Ag2MgO2 (P-1) by r²SCAN => density 6.28 g/cm³, energy above competing phases 54 meV/atom, cohesive energy 3.85 eV/atom, states at Fermi level 0.05 per eV per atom
Pt9Sn2Sb (No. 123) by r²SCAN => mean Bader charge (Pt) -0.39 e, mean Bader charge (Sn) 1.24 e, mean Bader charge (Sb) 1.06 e
YMgGa (No. 189), neutral Mg-site vacancy (V_Mg), Mg-rich by r²SCAN => unrelaxed formation energy 1.79 eV
Mg3Fe13V8O32 (No. 12) by r²SCANh => calculated band gap 0.91 eV
LaRhNiSnSb (No. 129) by GGA-PBEsol => density of states within about 0.2 eV of the Fermi level 0.631 states/eV per atom
CaPd3Bi2 (No. 12) by r²SCAN => nearest neighbours (Pd–Bi) 2.70 Å, nearest neighbours (Pd–Pd) 2.77 Å, nearest neighbours (Ca–Pd) 3.06 Å
(111)-oriented Sc2Ni6B surface (No. 225), 8.6 Å film by PBEsol+DMFT => largest lasting moment of a d shell in the paramagnet 0.039 μB, largest instantaneous moment of a d shell 1.008 μB, mass enhancement of the quasiparticles 1.245
Ti5NbZn2 (No. 139) by r²SCAN => interband ε2 (3 eV) 15, interband ε2 (5 eV) 7.1
HoNi5Si3 (No. 62) by r²SCAN => states at the Fermi level per eV per atom of its element (Ho 5d) 0.52, states at the Fermi level per eV per atom of its element (Ni 3d) 0.44, states at the Fermi level per eV per atom of its element (Si 3p) 0.29
RuIrNi3Al5 (No. 2), P-1 order with 33% unlike pairs by HSE (remark: doubtful: it includes the strain energy of another functional's geometry) => energy relative to the Cm order 1.854 meV/atom
tilasite (CaMg(AsO4)F), As-site vacancy (V_As) by r²SCAN with HSE06 band edges => transition level above valence band (+3/+2) 0.45 eV, transition level below conduction band (+3/+2) 5.87 eV, transition level above valence band (+2/+1) 2.17 eV, transition level below conduction band (+2/+1) 4.14 eV, transition level above valence band (+1/0) 3.00 eV, transition level below conduction band (+1/0) 3.32 eV
Ca2Zn3S4Te (R3m) by PET-OMAD-S (machine-learned potential) => energy of formation -1.01 eV/atom